Simulation summary

crystal & symmetry & method & remark & result \\
\hline
Nd5O4(TeO3)2Cl3 & C2/m & r2SCAN+rVV10 & - & conventional cell volume 722.4 Å³; number of atoms in the cell 40 \\
anatase HfO$_2$ & - & PBE & - & volume of the unit cell (12 atoms) 172.4 Å³ \\
sodium oxide NaO & P$\bar{6}$m2 & r2SCAN & - & conventional cell volume 49.93 Å³; number of atoms in the cell 4; volume per atom 12.48 Å³ \\
anatase-type ZrO$_2$ & - & PET-OMAD-S (machine-learned potential) & - & unit cell volume (12 atoms) 169.9 Å³; volume per atom 14.16 Å³ \\
RuIr & P-6m2 & LAK & - & cell volume V (Z = 1) 28.66 Å³ \\
Sr-Y-Zn compound SrY$_3$Zn$_2$ & P4/mmm & r2SCAN & - & conventional cell volume 173.4 Å³; number of formula units Z 1 \\
strontium chromium molybdenum sulfide SrCrMoS$_4$ & Pm & r2SCAN+rVV10 & - & unit cell volume (Z = 1) 149.7 Å³ \\
hafnium zirconium selenide Hf$_3$ZrSe$_{12}$ & Cm & HSE06+D3 & - & unit-cell volume 763.4 Å³; number of formula units Z 2 \\
GeBi2Sb2Te7 & P3m1 & rev-vdW-DF2 & - & unit cell volume 389.6 Å³; number of formula units Z 1; volume per atom 32.47 Å³ \\
sodium yttrium sulfide NaYS$_2$ & R$\bar{3}$m & mBEEF & - & unit cell volume (hexagonal axes, Z = 3) 271.1 Å³ \\
SrO2 & Immm & PBEsol & - & cell volume V 89.38 Å³; number of atoms in the cell 6 \\
radium strontium fluoride RaSrF$_4$ & I4$_1$/amd & r2SCAN & - & conventional cell volume (Z = 4) 452.2 Å³; volume per atom 18.84 Å³ \\
Hf2SnN MAX phase & P63/mmc & r2SCAN & - & unit cell volume 132.6 Å³; number of atoms in the cell 8 \\
Fe5Ni2 & C2/m & PBEsol & - & unit cell volume (Z = 2) 152.7 Å³ \\
Sc$_6$SbS$_5$ & C2/m & r2SCAN & - & cell volume V 455.0 Å³; number of atoms in the cell 24 \\
chalcopyrite AlCuS$_2$ & - & r2SCAN+rVV10 & - & volume of the unit cell 291.0 Å³; number of formula units Z 4 \\
SrYIn & P4/nmm & r2SCAN & - & volume of the unit cell (Z = 2) 216.7 Å³ \\
Sc-La-Ni compound Sc$_2$LaNi & P4mm & PBEsol & - & cell volume 89.39 Å³; number of formula units Z 1 \\
Ti-Ni-Sn-Ga compound Ti$_2$Ni$_4$SnGa & P4/mmm & LDA & - & unit-cell volume 103.2 Å³; number of formula units Z 1 \\
Ga2PAs & P3m1 & PET-OMAD-S (machine-learned potential) & - & unit-cell volume 85.44 Å³; number of atoms in the cell 4 \\
hafnium titanium tantalum nitride HfTi$_2$TaN$_4$ & P3m1 & PET-OMAD-S (machine-learned potential) & - & cell volume 161.5 Å³; number of formula units Z 2 \\
Y-Pd-Ag compound Y$_2$PdAg & Fm$\bar{3}$m & r2SCAN & - & volume of the unit cell (Z = 4) 360.8 Å³ \\
half-Heusler PtYSb & - & PBEsol & - & unit-cell volume (Z = 4) 278.3 Å³ \\
hafnium zirconium oxide HfZrO$_4$ & I4$_1$/a & SevenNet-l3i5 (machine-learned potential) & - & unit cell volume 276.4 Å³; number of atoms in the cell 24 \\
MnTe & P63/mmc & LDA & not the ground state; doubtful: it relaxed to a cell whose proportions differ from the given one's by over 8% & unit cell volume 66.25 Å³; number of formula units Z 2; volume per atom 16.56 Å³ \\
Mo-Pd-Zn compound MoPdZn$_2$ & P4/mmm & PBEsol & - & volume of the unit cell 56.14 Å³; number of atoms in the cell 4 \\
TiMoCo & Ima2 & PBEsol & - & cell volume 164.6 Å³; number of atoms in the cell 12; volume per atom 13.72 Å³ \\
Si$_4$As$_2$S$_{11}$ & C2 & r2SCAN & - & unit cell volume (34 atoms) 1397 Å³ \\
lutetium iron boride LuFe$_2$B$_2$ & I4/mmm & r2SCAN & - & unit cell volume 110.0 Å³; number of atoms in the cell 10 \\
TaHg2In3Se2 & P-6m2 & r2SCAN+rVV10 & - & unit cell volume (8 atoms) 193.3 Å³ \\
Mg-Lu-Cu compound MgLuCu$_2$ & Amm2 & MACE-MPA-0 (machine-learned potential) & - & unit cell volume 149.0 Å³; number of atoms in the cell 8; volume per atom 18.62 Å³ \\
lithium gallium germanide LiGaGe & F$\bar{4}$3m & SevenNet-0 (machine-learned potential) & - & cell volume V (12 atoms) 218.7 Å³ \\